First-principles data

At the r2SCAN level, orthorhombic Ti3O3N2 (No. 63) (for T = 300 K) shows a median mean free path of heat-carrying phonons of 56 nm, a median group speed of heat-conducting phonon modes of 4.3 km s⁻¹ and a median τ of heat-carrying phonons of 9.2 ps.
At the r2SCAN+U level, triclinic LaMnGeO5 (No. 2) shows an effective hole mass parallel to b of 1.4 m0 and a m* of holes at 2° from the normal to (001) of 44 m0.
According to r2SCAN+U, orthorhombic Mn2SnO6 (No. 62) has a net spin moment of 0.00 μB per atom.
According to r2SCAN, rhombohedral Hf4AuC2N (No. 166) has a second-order elastic constant C11 of 404 GPa, a second-order elastic constant C12 of 106 GPa, a second-order elastic constant C13 of 124 GPa, a second-order elastic constant C33 of 365 GPa, a second-order elastic constant C44 of 121 GPa and a second-order elastic constant C14 of -21.8 GPa.
According to HSE06, monoclinic TaNb3B2C2 (No. 8) has a theoretical E_gap of 0.00 eV.
According to r2SCAN, orthorhombic MgIrZn (No. 74) has a DOS at EF with SOC of 0.55 per eV per atom and an E_coh (SOC) of 3.57 eV/atom.
According to r2SCAN with HSE06 band edges, a N-site vacancy (V_{N}) in wurtzite-derived CdGeN2 (4a site (0.11, 0.16, 0.42), in equilibrium with the host's decomposition products) (remark: further charges may be stable) has a defect formation enthalpy with the Fermi energy at midgap of 1.23 eV.
According to r2SCAN+rVV10, a titanium(11-20) contact to single-layer MoSSe (Se side down) (remark: the sheet didn't stay whole) has an unrelaxed work of adhesion of 3.778 J/m², a sheet-to-surface distance of 2.062 Å, a work function Φ of the contact of 3.327 eV and a vacuum level (VL) shift due to the added sheet of 2.010 eV.